{"compound": "Sr3TeS2", "space_group": "Immm, orthorhombic", "method": "r²SCAN+rVV10", "B/G ratio": 1.54, "longitudinal acoustic velocity [km s⁻¹]": 4.57, "shear-wave speed cs [km s⁻¹]": 2.70, "vm [km s⁻¹]": 2.99, "Debye temperature θD [K]": 285, "minimum lattice thermal conductivity κ_min [W/mK]": 0.57}
{"compound": "ordered Mg0.4Hg0.4Zn0.2S", "space_group": "R3m, rhombohedral", "system": "-1.5% isotropic strain within the (11-20) plane", "method": "PBEsol", "atomic volume [A^3/atom]": 23}